DFT results

Task: estimate the TPSS result for Cs2NaFeF6 (space group Fm-3m).
Answer: volume of the conventional unit cell (40 atoms) 686.0 Å³ and volume per atom 17.15 Å³

Task: estimate the r²SCAN result for CaBePH (space group P3m1).
Answer: volume of the conventional unit cell (4 atoms) 54.17 Å³ and volume per atom 13.54 Å³

Q: What does r2SCAN+U+rVV10 give for NaCrF6 (space group P-1)?
A: The conventional cell volume (8 atoms) is 102.1 Å³.

Task: estimate the r²SCAN result for Mg3Zn5Ge4 (space group P-43m).
Answer: volume of the unit cell 226.1 Å³, number of formula units Z 1 and volume per atom 18.84 Å³

Task: estimate the GGA-PBEsol result for Nb6PdGa (space group Pm-3).
Answer: volume of the conventional unit cell 134.4 Å³, number of formula units Z 1 and volume per atom 16.81 Å³

Q: What does r²SCAN give for ordered Ga0.2In0.8As0.1P0.3Sb0.6 (space group Pm)?
A: The conventional cell volume is 607.6 Å³ and the number of atoms in the cell is 20.

Q: What does GGA-PBEsol give for LiGaSe2 (space group Ibam)?
A: The cell volume is 343.1 Å³ and the number of atoms in the cell is 16.

Q: What does GGA-PBEsol give for SnCd3Se4 (space group I-42m)?
A: The unit cell volume is 481.9 Å³ and the number of atoms in the cell is 16.